We ran r2SCAN on Bi2RuSc3Zr3 [P-62m, No. 189] and found that its wavelength (dip in reflectance) is 510 nm and its reflectance (dip in reflectance) is 43 %.

When I8Na3Tl5 [R-3m, No. 166] is calculated with r²SCAN+rVV10, the energy above hull is 25 meV/atom, the cohesive energy is 2.65 eV/atom, the density is 5.64 g/cm³ and the formation energy with spin-orbit coupling is -0.922 eV/atom.

We ran r2SCAN on Sc4MgPdCu2 [R-3m] and found that its quadrupole coupling size (Pd) is 47.3 MHz, its highest NQR line (Pd) is 14.2 MHz, its field gradient Vzz (Cu) is 0.79 ×10²¹ V/m², its field gradient's asymmetry (Cu) is 0.00, its quadrupole coupling size (Cu) is 4.22 MHz and its highest NQR line (Cu) is 2.11 MHz.

When the B2NP(110) surface [Pmc21, No. 26] (7.5 Å slab) is calculated with HSE06, the mean distance to the nearest neighbour is 1.611 Å, the distance between the film's outermost nuclei is 6.333 Å and the shortest distance between two atoms is 1.412 Å.